Calculated properties

Au8Al2Sn intermetallic [C2/m] by r²SCAN → free-carrier plasma frequency 5.85 eV, Fermi-surface rms average of vF 9.74 ×10⁵ m/s, interconnect figure of merit ρλ 14.9 ×10⁻¹⁶ Ω m², plasma frequency along the direction where it is lowest 5.74 eV, maximum plasma frequency 5.94 eV, resistivity–mean free path product along the best axis 14.2 ×10⁻¹⁶ Ω m²
TaRhPt4 [C2/m] by r²SCAN → free-carrier plasma frequency 4.49 eV, Fermi-surface rms average of vF 3.89 ×10⁵ m/s, interconnect figure of merit ρλ 10.4 ×10⁻¹⁶ Ω m², plasma frequency along the direction where it is lowest 4.28 eV, maximum plasma frequency 4.71 eV, resistivity–mean free path product along the best axis 9.43 ×10⁻¹⁶ Ω m²
Hf4NiRu3 intermetallic [Pmmm] by r²SCAN → free-carrier plasma frequency 3.30 eV, Fermi-surface rms average of vF 4.73 ×10⁵ m/s, interconnect figure of merit ρλ 23.5 ×10⁻¹⁶ Ω m², plasma frequency along the direction where it is lowest 2.56 eV, maximum plasma frequency 3.78 eV, resistivity–mean free path product along the best axis 18.6 ×10⁻¹⁶ Ω m²
BaBi2CuS4 [Cmcm] by r²SCAN+rVV10 → free-carrier plasma frequency 2.36 eV, Fermi-surface rms average of vF 5.87 ×10⁵ m/s, interconnect figure of merit ρλ 56.9 ×10⁻¹⁶ Ω m², plasma frequency along the direction where it is lowest 0.38 eV, maximum plasma frequency 3.94 eV, resistivity–mean free path product along the best axis 21.5 ×10⁻¹⁶ Ω m²
Mg8Pt2Ge (magnesium platinum germanide) [C2/m] by r²SCAN → free-carrier plasma frequency 4.77 eV, Fermi-surface rms average of vF 7.43 ×10⁵ m/s, interconnect figure of merit ρλ 16.8 ×10⁻¹⁶ Ω m², plasma frequency along the direction where it is lowest 4.28 eV, maximum plasma frequency 5.48 eV, resistivity–mean free path product along the best axis 12.5 ×10⁻¹⁶ Ω m²
La4PS3 [I4/mmm] by r²SCAN+rVV10 → free-carrier plasma frequency 4.93 eV, Fermi-surface rms average of vF 7.40 ×10⁵ m/s, interconnect figure of merit ρλ 15.4 ×10⁻¹⁶ Ω m², plasma frequency along the direction where it is lowest 4.61 eV, maximum plasma frequency 5.08 eV, resistivity–mean free path product along the best axis 14.5 ×10⁻¹⁶ Ω m²
WNi4Pt5 intermetallic [P4/mmm] by r²SCAN → free-carrier plasma frequency 4.93 eV, Fermi-surface rms average of vF 3.64 ×10⁵ m/s, interconnect figure of merit ρλ 8.18 ×10⁻¹⁶ Ω m², plasma frequency along the direction where it is lowest 2.65 eV, maximum plasma frequency 5.74 eV, resistivity–mean free path product along the best axis 5.94 ×10⁻¹⁶ Ω m²
Ca5Ni15B4 (calcium nickel boride) [P63/mmc] by r²SCAN → free-carrier plasma frequency 2.18 eV, Fermi-surface rms average of vF 2.39 ×10⁵ m/s, interconnect figure of merit ρλ 27.2 ×10⁻¹⁶ Ω m², plasma frequency along the direction where it is lowest 1.98 eV, maximum plasma frequency 2.53 eV, resistivity–mean free path product along the best axis 21.7 ×10⁻¹⁶ Ω m²
Nd2Ni12As7 (neodymium nickel arsenide) [P-6] by r²SCAN → free-carrier plasma frequency 2.06 eV, Fermi-surface rms average of vF 2.27 ×10⁵ m/s, interconnect figure of merit ρλ 28.8 ×10⁻¹⁶ Ω m², plasma frequency along the direction where it is lowest 1.42 eV, maximum plasma frequency 2.94 eV, resistivity–mean free path product along the best axis 14.9 ×10⁻¹⁶ Ω m²
Sr2Mg2Ni15 intermetallic [R-3m] by r²SCAN → free-carrier plasma frequency 3.03 eV, Fermi-surface rms average of vF 2.15 ×10⁵ m/s, interconnect figure of merit ρλ 16.5 ×10⁻¹⁶ Ω m², plasma frequency along the direction where it is lowest 3.01 eV, maximum plasma frequency 3.07 eV, resistivity–mean free path product along the best axis 15.4 ×10⁻¹⁶ Ω m²
MnCo3Ga2 intermetallic [P-3m1] by r²SCAN → free-carrier plasma frequency 2.87 eV, Fermi-surface rms average of vF 2.42 ×10⁵ m/s, interconnect figure of merit ρλ 17.0 ×10⁻¹⁶ Ω m², plasma frequency along the direction where it is lowest 0.57 eV, maximum plasma frequency 3.49 eV, resistivity–mean free path product along the best axis 11.5 ×10⁻¹⁶ Ω m²
Ca2Ni4PdAs3 (calcium nickel palladium arsenide) [P-4m2] by r²SCAN → free-carrier plasma frequency 3.92 eV, Fermi-surface rms average of vF 3.76 ×10⁵ m/s, interconnect figure of merit ρλ 12.4 ×10⁻¹⁶ Ω m², plasma frequency along the direction where it is lowest 2.91 eV, maximum plasma frequency 4.34 eV, resistivity–mean free path product along the best axis 10.2 ×10⁻¹⁶ Ω m²
Ir2InB2 (iridium indium boride) [Fddd] by r²SCAN → free-carrier plasma frequency 3.58 eV, Fermi-surface rms average of vF 6.20 ×10⁵ m/s, interconnect figure of merit ρλ 24.1 ×10⁻¹⁶ Ω m², plasma frequency along the direction where it is lowest 3.17 eV, maximum plasma frequency 4.12 eV, resistivity–mean free path product along the best axis 17.2 ×10⁻¹⁶ Ω m²
La2MnPd4Ge3 (lanthanum manganese palladium germanide) [P-4m2] by r²SCAN → free-carrier plasma frequency 2.83 eV, Fermi-surface rms average of vF 3.85 ×10⁵ m/s, interconnect figure of merit ρλ 25.4 ×10⁻¹⁶ Ω m², plasma frequency along the direction where it is lowest 1.67 eV, maximum plasma frequency 3.25 eV, resistivity–mean free path product along the best axis 19.6 ×10⁻¹⁶ Ω m²
Ta2PdGa3 intermetallic [P63/mmc] by r²SCAN → free-carrier plasma frequency 3.15 eV, Fermi-surface rms average of vF 4.17 ×10⁵ m/s, interconnect figure of merit ρλ 22.6 ×10⁻¹⁶ Ω m², plasma frequency along the direction where it is lowest 2.74 eV, maximum plasma frequency 3.83 eV, resistivity–mean free path product along the best axis 15.5 ×10⁻¹⁶ Ω m²
Sc2HfAlN (scandium hafnium aluminum nitride) [P4/mmm] by r²SCAN → free-carrier plasma frequency 3.98 eV, Fermi-surface rms average of vF 4.57 ×10⁵ m/s, interconnect figure of merit ρλ 14.4 ×10⁻¹⁶ Ω m², plasma frequency along the direction where it is lowest 3.91 eV, maximum plasma frequency 4.13 eV, resistivity–mean free path product along the best axis 13.5 ×10⁻¹⁶ Ω m²
Y2IrCu3Ga4 [P-4m2] by r²SCAN → free-carrier plasma frequency 4.44 eV, Fermi-surface rms average of vF 5.17 ×10⁵ m/s, interconnect figure of merit ρλ 13.6 ×10⁻¹⁶ Ω m², plasma frequency along the direction where it is lowest 2.75 eV, maximum plasma frequency 5.08 eV, resistivity–mean free path product along the best axis 10.5 ×10⁻¹⁶ Ω m²
Y2Pd2Pt4P (yttrium palladium platinum phosphide) [I4/mmm] by r²SCAN → free-carrier plasma frequency 4.49 eV, Fermi-surface rms average of vF 5.83 ×10⁵ m/s, interconnect figure of merit ρλ 15.2 ×10⁻¹⁶ Ω m², plasma frequency along the direction where it is lowest 2.81 eV, maximum plasma frequency 5.13 eV, resistivity–mean free path product along the best axis 11.5 ×10⁻¹⁶ Ω m²
Pd4CuAg3 intermetallic [I4/mmm] by r²SCAN → free-carrier plasma frequency 6.65 eV, Fermi-surface rms average of vF 8.29 ×10⁵ m/s, interconnect figure of merit ρλ 9.99 ×10⁻¹⁶ Ω m², plasma frequency along the direction where it is lowest 6.44 eV, maximum plasma frequency 6.76 eV, resistivity–mean free path product along the best axis 9.33 ×10⁻¹⁶ Ω m²
ZrCu2Zn3 intermetallic [P6/mmm] by r²SCAN → free-carrier plasma frequency 4.54 eV, Fermi-surface rms average of vF 6.18 ×10⁵ m/s, interconnect figure of merit ρλ 15.4 ×10⁻¹⁶ Ω m², plasma frequency along the direction where it is lowest 3.98 eV, maximum plasma frequency 5.48 eV, resistivity–mean free path product along the best axis 11.1 ×10⁻¹⁶ Ω m²
PdHBr4 [C2/c] by r²SCAN+rVV10 → free-carrier plasma frequency 0.98 eV, Fermi-surface rms average of vF 1.93 ×10⁵ m/s, interconnect figure of merit ρλ 104 ×10⁻¹⁶ Ω m², plasma frequency along the direction where it is lowest 0.82 eV, maximum plasma frequency 1.18 eV, resistivity–mean free path product along the best axis 84.9 ×10⁻¹⁶ Ω m²
GdNpRu2 [P4/mmm] by r²SCAN → free-carrier plasma frequency 4.75 eV, Fermi-surface rms average of vF 4.55 ×10⁵ m/s, interconnect figure of merit ρλ 11.3 ×10⁻¹⁶ Ω m², plasma frequency along the direction where it is lowest 4.34 eV, maximum plasma frequency 4.94 eV, resistivity–mean free path product along the best axis 10.6 ×10⁻¹⁶ Ω m²
La2Co3CuGe4 (lanthanum cobalt copper germanide) [P-4m2] by r²SCAN → free-carrier plasma frequency 2.12 eV, Fermi-surface rms average of vF 2.50 ×10⁵ m/s, interconnect figure of merit ρλ 29.2 ×10⁻¹⁶ Ω m², plasma frequency along the direction where it is lowest 2.04 eV, maximum plasma frequency 2.27 eV, resistivity–mean free path product along the best axis 26.8 ×10⁻¹⁶ Ω m²
Ta2MnRu intermetallic [P4/mmm] by r²SCAN → free-carrier plasma frequency 5.02 eV, Fermi-surface rms average of vF 4.57 ×10⁵ m/s, interconnect figure of merit ρλ 10.1 ×10⁻¹⁶ Ω m², plasma frequency along the direction where it is lowest 4.95 eV, maximum plasma frequency 5.14 eV, resistivity–mean free path product along the best axis 9.52 ×10⁻¹⁶ Ω m²
CuPdRh2O6 (copper palladium rhodium oxide) [Cmmm] by r²SCAN+U → free-carrier plasma frequency 1.59 eV, Fermi-surface rms average of vF 2.01 ×10⁵ m/s, interconnect figure of merit ρλ 43.0 ×10⁻¹⁶ Ω m², plasma frequency along the direction where it is lowest 0.73 eV, maximum plasma frequency 2.45 eV, resistivity–mean free path product along the best axis 19.2 ×10⁻¹⁶ Ω m²
UCo2Ge2 (uranium cobalt germanide) [I4/mmm] by r²SCAN → free-carrier plasma frequency 3.97 eV, Fermi-surface rms average of vF 4.58 ×10⁵ m/s, interconnect figure of merit ρλ 17.1 ×10⁻¹⁶ Ω m², plasma frequency along the direction where it is lowest 3.69 eV, maximum plasma frequency 4.49 eV, resistivity–mean free path product along the best axis 15.1 ×10⁻¹⁶ Ω m²
Au3GeSb2 [I4/mmm] by r²SCAN → free-carrier plasma frequency 8.09 eV, Fermi-surface rms average of vF 11.4 ×10⁵ m/s, interconnect figure of merit ρλ 9.24 ×10⁻¹⁶ Ω m², plasma frequency along the direction where it is lowest 5.33 eV, maximum plasma frequency 9.16 eV, resistivity–mean free path product along the best axis 7.54 ×10⁻¹⁶ Ω m²
NiGe4 (nickel germanide) [P4/mmm] by r²SCAN+rVV10 → free-carrier plasma frequency 7.38 eV, Fermi-surface rms average of vF 9.93 ×10⁵ m/s, interconnect figure of merit ρλ 9.33 ×10⁻¹⁶ Ω m², plasma frequency along the direction where it is lowest 6.90 eV, maximum plasma frequency 7.60 eV, resistivity–mean free path product along the best axis 8.91 ×10⁻¹⁶ Ω m²
ScPdZn2 [Fm-3m] by r²SCAN → free-carrier plasma frequency 5.33 eV, Fermi-surface rms average of vF 6.69 ×10⁵ m/s, interconnect figure of merit ρλ 11.8 ×10⁻¹⁶ Ω m²
La4IrGe (lanthanum iridium germanide) [P21/m] by r²SCAN → free-carrier plasma frequency 1.92 eV, Fermi-surface rms average of vF 2.29 ×10⁵ m/s, interconnect figure of merit ρλ 33.0 ×10⁻¹⁶ Ω m², plasma frequency along the direction where it is lowest 1.81 eV, maximum plasma frequency 2.00 eV, resistivity–mean free path product along the best axis 31.5 ×10⁻¹⁶ Ω m²
MnZn2Ga [I4/mmm] by r²SCAN → free-carrier plasma frequency 6.40 eV, Fermi-surface rms average of vF 7.59 ×10⁵ m/s, interconnect figure of merit ρλ 9.59 ×10⁻¹⁶ Ω m², plasma frequency along the direction where it is lowest 6.29 eV, maximum plasma frequency 6.45 eV, resistivity–mean free path product along the best axis 8.85 ×10⁻¹⁶ Ω m²
Ni3Pd4Cu2 [C2/m] by r²SCAN → free-carrier plasma frequency 5.30 eV, Fermi-surface rms average of vF 4.31 ×10⁵ m/s, interconnect figure of merit ρλ 10.0 ×10⁻¹⁶ Ω m², plasma frequency along the direction where it is lowest 4.62 eV, maximum plasma frequency 6.06 eV, resistivity–mean free path product along the best axis 7.07 ×10⁻¹⁶ Ω m²